First-principles data

Hf2Ge (I4/mcm), (001) biaxial strain, ε = -1.2%; r2SCAN; ΔE vs. the undeformed cell: 5.499 meV per atom; average in-plane stress (σ_xx + σ_yy)/2 (tensile > 0): -3.898 GPa
ordered Sc0.5Al0.5N (P3m1), (0001) biaxial strain, ε = +2.4%; PBEsol; ΔE vs. the undeformed cell: 6.705 meV per atom; average in-plane stress (σ_xx + σ_yy)/2 (tensile > 0): 3.116 GPa
Cu2O (Pn-3m), -0.5% biaxial strain in the (001) plane; rigid-ion Morse (force field); ΔE vs. the undeformed cell: -0.051 meV per atom; average in-plane stress (σ_xx + σ_yy)/2 (tensile > 0): 0.123 GPa
hcp Mg (P63/mmc), +1.5% biaxial strain in the (0001) plane; PBE+D3 (remark: doubtful); ΔE vs. the undeformed cell: 2.641 meV per atom
ordered SnS1.5Se0.5 (P3m1), +2% equibiaxial strain in (0001), other strain components zero; PBE+D3(BJ); ΔE vs. the undeformed cell: 7.810 meV per atom; average in-plane stress (σ_xx + σ_yy)/2 (tensile > 0): 2.789 GPa
ZnSiO3 (Imm2), +2% equibiaxial strain in (010), other strain components zero; PBEsol (remark: doubtful); ΔE vs. the undeformed cell: 11.89 meV per atom
wurtzite LiI, [11-20], [0001] shear strain component = +3%; PET-OMat-S (machine-learned potential); ΔE vs. the undeformed cell: 0.450 meV per atom; σ_shear: 0.147 GPa
wurtzite InN (P63mc), -0.75% biaxial strain in the (10-10) plane; PBE; ΔE vs. the undeformed cell: 1.282 meV per atom; average in-plane stress (σ_xx + σ_yy)/2 (tensile > 0): -1.538 GPa
NaCl, +1.5% equibiaxial strain in (001), other strain components zero; PBEsol; ΔE vs. the undeformed cell: 1.146 meV per atom; average in-plane stress (σ_xx + σ_yy)/2 (tensile > 0): 0.929 GPa
antifluorite Rb2Te (Fm-3m), -3% strain along [001], no Poisson relaxation; PBE; ΔE vs. the undeformed cell: 3.235 meV per atom; axial stress under uniaxial loading (tensile positive): -0.669 GPa
ZrSnSe4, sheet, -1.5% biaxial strain in its plane; revPBE; ΔE vs. the undeformed cell: 4.302 meV per atom; mean normal membrane stress (tension positive): -1.093 N/m
D022-TiGa3, (001) biaxial strain, ε = +1%; SevenNet-l3i5 (machine-learned potential); ΔE vs. the undeformed cell: 1.882 meV per atom; average in-plane stress (σ_xx + σ_yy)/2 (tensile > 0): 1.866 GPa